Computed values

DFT-r2SCAN gives silver sulfide (Ag₂S) (space group Cmcm, orthorhombic) a me* of 0.32 m0. Experiment gives Ag2S (β) an electron mass of 0.23 m_e.
DFT-r2SCAN predicts that Ti₄CoGa₃ (space group P4/mmm, tetragonal) has a compression modulus of 130 GPa.
DFT-r2SCAN predicts that Pd₈Al₂Sb (space group C2/m, monoclinic) has a lightness in the CIE L*a*b* color space of 80, an a* value of 0.00, a b* value of 6 and a C*ab of 6.
DD-r2SCANH with spin-orbit coupling predicts that Cu₂Ga₂Se₃S (space group C2, monoclinic) has a computed bandgap energy of 1.46 eV. In the lab, CuGaS0.5Se1.5 (alloy, I-42d) shows an optical gap of 1.67 eV (absorption).
DFT-r2SCAN predicts that the Ba₆Os₂ON₆(0001) surface (space group R3̄, rhombohedral) (top layer Ba₃OsN₃, then O) has a surface formation energy of 0.46 J/m2.
r2SCAN+rVV10 gives YSbSe (space group I4/mmm, tetragonal) a G of 45.1 GPa, a tensile modulus of 113 GPa, a Poisson's ratio of 0.25, a mass density of 6.37 g/cm3, a bulk modulus (K) of 75.4 GPa and a universal anisotropy index A^U of 0.61.
DFT-r2SCAN predicts that crystalline Hf₃TaC₄ deposited on a-HfSiO₄, with 7 O/nm² at the interface (remark: a learned potential made the glass) has a work function of the metal surface exposed by separating the interface of 4.758 eV.
r2SCAN + SOC predicts that conduction-band electrons in Hf₇ZrO₁₆ (space group P1̄, triclinic) has a maximum power factor divided by relaxation time at room temperature of 7.1 ×10¹⁰ W/(m K² s), a maximum power factor divided by relaxation time at 600 K of 13 ×10¹⁰ W/(m K² s) and a maximum power factor divided by relaxation time at 900 K of 15 ×10¹⁰ W/(m K² s).